First-principles data

Formula & Symmetry & System & Functional & Result \\
\hline
monoclinic Au₂NiGeO₄ & P2/m & temperature: 300 & Boltzmann equation in PET-OMat, on a structure that the potential relaxed and DFT didn't & share of the lattice thermal conductivity that is tunnelling between modes at 300 K by the Boltzmann equation in a learned potential 0.91 %; share of the heat-carrying phonons' scattering that is by four-phonon collisions at 300 K by the Boltzmann equation in a learned potential 12.8 %; free path beyond which half of the heat is carried at 300 K by the Boltzmann equation in a learned potential 58.9 nm; lattice thermal conductivity along a at 300 K by the Boltzmann equation in a learned potential 13.03 W/(m K); lattice thermal conductivity along b at 300 K by the Boltzmann equation in a learned potential 14.38 W/(m K); lattice thermal conductivity along c at 300 K by the Boltzmann equation in a learned potential 20.96 W/(m K) \\
monoclinic NbSe₂I₂ & C2/m & - & r²SCAN+rVV10 & formation energy -0.7 eV/atom \\
orthorhombic intermetallic Ti₄Fe₃Co & Pmmm & - & DFT-r2SCAN & resistivity times mean free path along worst axis 14.9 ×10⁻¹⁶ Ω m²; spin polarisation of current 37 % \\
ZnSiO₃(110) [C2/c]/AlF₃(011̄2) [R3̄c] heterojunction & - & - & r²SCAN+rVV10 with HSE06 band edges & valence offset (film less substrate) 2.47 eV; conduction offset (film less substrate) -2.72 eV \\